Calculated properties

| formula | space group | functional | result |
|---|---|---|---|
| K2PdH6 | Fm-3m | PET-MAD-S 1.6 (machine-learned potential) | cell volume V (Z = 4) 527.8 Å³; volume per atom 14.66 Å³ |
| Nb2Si | P-62m, #189 | r2SCAN meta-GGA | unit cell volume (Z = 3) 148.1 Å³ |
| Mn2Se4Ti | Cm, #8 | r2SCAN meta-GGA | unit cell volume (Z = 2) 295.3 Å³ |
| AgCaIn | P-62m, #189 | r2SCAN meta-GGA | unit cell volume 219.5 Å³; number of formula units Z 3 |
| HgMg2Te5Zn2 | R3m, #160 | r2SCAN meta-GGA | cell volume V (hexagonal axes) 958.9 Å³; number of atoms in the cell 30 |
| ordered ZnSe0.8S0.2 | R3m, #160 | HSE06+D3 | unit-cell volume (hexagonal axes, 30 atoms) 648.0 Å³ |
| Hf2O8TiZr | P-42m, #111 | SevenNet-l3i5+D3(BJ) (machine-learned potential) | volume of the conventional unit cell 129.9 Å³; number of formula units Z 1 |
| ordered Ta1.5Nb1.5Si | R32, #155 | MACE-MPA-0 (machine-learned potential) | volume of the conventional unit cell (hexagonal axes) 396.2 Å³; number of atoms in the cell 24 |